Computed values

- SrCrAs (space group P4/nmm): r²SCAN maximum local magnetic moment 3.73 μ_B, net magnetization 0.00 T, magnitude of the spin polarization at the Fermi level 0.0 %
- CoTe (space group P6$_{3}$/mmc): r²SCAN ρ(300 K) 20.6 μΩ-cm
- heazlewoodite-type Ni$_{3}$Se$_{2}$: PET-OMAD-S (machine-learned potential) elastic stiffness constant C$_{44}$ 48.19 GPa, Poisson's ratio ν$_{H}$ in the Hill approximation 0.311, longitudinal sound velocity v$_{l}$ (polycrystalline) 4.974 km s⁻¹, polycrystalline shear wave velocity 2.604 km s⁻¹, Θ$_{D}$ (elastic) 355.7 K
- ZnK₃RbO₃ (space group P1): GGA-PBEsol D$_{calc}$ 3.15 g/cc
- NaSb$_{3}$F$_{10}$ (space group P6$_{3}$): r²SCAN formation energy -2.59 eV/atom
- rock-salt ScS (space group Fm$\bar{3}$m): r²SCAN bulk modulus 107 GPa
- Th2RhAu (space group Amm2): r²SCAN theoretical electronic band gap 0.00 eV
- Th2SeS3 (space group Pmc21): rev-vdW-DF2 D$_{calc}$ 7.73 g/cc
- NaBaInAs2 (space group Cmc21): HSE magnetic moment 0.00 μB per atom
- Hf$_{4}$N$_{3}$ (space group R$\bar{3}$m): phonons alone in PBEsol, at 300 K electron mean free path λ (300 K) 4.5 nm
- Cu$_{2}$MnGeTe$_{4}$ (space group I$\bar{4}$): r²SCAN bulk modulus 51 GPa
- B11 TiAu (space group P4/nmm): vdW-DF-C09 near-Fermi-level density of states (DOS, window half-width ≈ 0.2 eV) 0.513 states/eV per atom, mean Fermi speed 4.349 10⁵ m/s
- CsLi$_{2}$BN$_{2}$ (space group I4/mmm): PBEsol, of the electrons alone, at long wavelengths index of refraction (n) 2.067, birefringence 0.121
- ScYAlN$_{3}$ (space group P3m1): PET-MAD-S 1.6 (machine-learned potential) softest optical mode frequency at q = 0 (negative if unstable) 151.5 cm^-1, mean phonon thermal conductivity κ$_{ph}$ at a temperature of 300 K 6.233 W m-1 K-1, phonon thermal conductivity perpendicular to the c-axis at 300 K 5.823 W m-1 K-1, phonon thermal conductivity along the c-axis at 300 K 7.053 W m-1 K-1, lattice thermal conductivity (κ$_{xx}$ + κ$_{yy}$ + κ$_{zz}$)/3 at 300 K with one isotope per element 6.234 W m-1 K-1
- BaIr2Ge2 (space group I4/mmm): r²SCAN bulk modulus 78 GPa
- zinc-doped CuGaSe$_{2}$ with a dopant concentration of 10^20.7 cm⁻³, annealed at 400 °C after growth at 950 °C, an anion share of 0.9, a copper share of 1 and a hydrogen partial pressure of 10^−2 bar: VASP (PBEsol) acceptor binding energy 0.0408 eV, log10 of the compensating charge concentration in cm⁻³ 19.71, base-10 logarithm of the equilibrium solubility in cm⁻³ 21.41, μ − μ$_{sat}$ -0.193 eV